1. rhombohedral CdAl₄Sb₄Se [R3m, no. 160], -1.2% strain applied along the [112̄0] axis: PBEsol effective mass of electrons 0.10 m₀
2. monoclinic PbCuNiF₆ (lead copper nickel fluoride) [C2/c, no. 15]: r2SCAN+U energy above the convex hull 29 meV atom⁻¹, crystal density 5.75 g cm⁻³, formation energy with SOC -2.189 eV per atom
3. Cr [Pm-3n]: r2SCAN root-mean-square displacement of Cr along one axis at 0 K 0.037 Å
4. YSi/O-terminated diamond(111) interface: r2SCAN specific interface energy γi -5.82 J m⁻²
5. inverse Heusler Fe₂CoGe, Fe 2p core level, reference: LaFePO, in space group 129: r2SCAN Fermi-level-referenced binding energy (BE) 707.24 eV, core-electron binding energy shift (ΔCEBE) 0.44 eV, initial-state term of the binding energy shift ΔEB 0.15 eV, final-state relaxation component of ΔBE 0.29 eV
6. orthorhombic V₃CP [Cmcm, no. 63]: r2SCAN (remark: without LO-TO splitting) highest phonon wavenumber at q = 0 (without LO–TO splitting) 749 1/cm
7. tetragonal CaPt₄Si₂ (calcium platinum silicide) [P4₂/mnm, no. 136], (111) face: r2SCAN work function Φ 4.17 eV
8. orthorhombic Co₄Al₃Ge (cobalt aluminum germanide) [Pmmm, no. 47]: r2SCAN, from the optical spectrum intraband plasma frequency 4.35 eV
9. Zn on amorphous Al₂O₃: r2SCAN with HSE06 band edges (remark: a learned potential made the glass; doubtful) hole Schottky barrier 4.47 eV
10. cubic Li₆PO₅I [F4̄3m, no. 216], (001) plane strained biaxially by +3%: QSGW calculated minimum direct band gap 8.916 eV
11. orthorhombic Cu-Ag-Ga compound CuAg₄Ga₂ [Cmmm, no. 65]: r2SCAN volume-normalized absorption cross section of a small nanosphere in water (400–700 nm) 18 μm²/μm³, volume-normalized absorption cross section of a small nanosphere in water (700–1350 nm) 3.0 μm²/μm³
12. tetragonal Rh-Ir-Zn compound Rh₂IrZn₅ [I4/mmm, no. 139]: r2SCAN bulk modulus K 185 GPa
13. monoclinic ScZrFeSi₂ (scandium zirconium iron silicide) [C2/m, no. 12]: r2SCAN stiffness coefficient c11 228 GPa, stiffness coefficient c12 95.4 GPa, stiffness coefficient c13 50.2 GPa, stiffness coefficient c22 224 GPa, stiffness coefficient c23 76.1 GPa, stiffness coefficient c33 252 GPa
14. tetragonal Sc₂FeZnC (scandium iron zinc carbide) [P4/mmm, no. 123], (110) face, terminated by FeZnC over 2 Sc and, on the other side, terminated by 2 Sc over FeZnC: r2SCAN mean specific surface energy 2.06 J m⁻², mean direction-averaged surface stress (tensile positive) 0.8 N/m
15. monoclinic Sr₂FeAl₃O₈ (strontium iron aluminum oxide) [P2₁, no. 4], at a temperature of 600 K: r2SCAN+U κL 1.5 W/(m·K), isotopically pure κph 1.5 W/(m·K), lattice thermal conductivity of a polycrystal with 100 nm grains 1.4 W/(m·K), lattice thermal diffusivity (D_lat) 0.57 mm²/s, volumetric heat capacity at constant volume 2.67 MJ/(m³ K), heat-capacity-weighted relative anharmonic linewidth (% of phonon frequency) 5.4
16. orthorhombic GdTmAg₂Te₄ (gadolinium thulium silver telluride) [Cmm2, no. 35]: r2SCAN+rVV10 effective mass of electrons 0.69 m₀
17. Ag5AsSe4 [P1], holes: HSE06 with spin–orbit coupling maximum PF/τ at 300 K 6.6 ×10¹⁰ W/(m K² s), maximum PF/τ at 600 K 15 ×10¹⁰ W/(m K² s), maximum PF/τ at 900 K 20 ×10¹⁰ W/(m K² s)
18. Fe4BiSb12 [Im-3]: r2SCAN density of states at the Fermi level with spin-orbit coupling 0.32 per eV per atom
19. La2Pd3AlSn4 [P-4m2]: r2SCAN imaginary part of the interband dielectric function at 3 eV 12, imaginary part of the interband dielectric function at 5 eV 8.2
20. rhombohedral Lu₆WO₁₂ (lutetium tungsten oxide) [R3̄, no. 148]: r2SCAN+rVV10 net spin moment 0.00 μB/atom
21. triclinic C₁₁H₁₆N₂O₂S [P1̄, no. 2]: HSE06 calculated lowest direct bandgap 4.36 eV, calculated band gap with SOC 4.29 eV
22. rhombohedral Sr₂NiGe (strontium nickel germanide) [R3m, no. 160]: r2SCAN+rVV10 real part of the dielectric constant at a wavelength of 633 nm -4.4, imaginary permittivity ε″ at 633 nm 5.6
23. trigonal BaGaSb (barium gallium antimonide) [P3m1, no. 156]: r2SCAN+rVV10 shifted to the HSE06 gap calculated absorption onset relative to the band gap 0.47 eV, direct optical absorption onset E_onset at 10 μm⁻¹ 0.87 eV, coefficient of direct absorption for 589 nm light 40 per μm, η_max of an ideal 0.5 μm thick solar cell (direct transitions only) 7.0 %
24. trigonal AgBiZnF₆ (silver bismuth zinc fluoride) [P3̄1c, no. 163]: r2SCAN Vzz(Zn) 1.96 ×10²¹ V/m², asymmetry parameter η of the Zn EFG tensor 0.00, size of the Zn NMR quadrupolar coupling CQ 5.79 MHz, position of the highest-frequency peak in the zinc NQR spectrum 1.74 MHz, Vzz(F) -6.17 ×10²¹ V/m², asymmetry parameter η of the F EFG tensor 0.42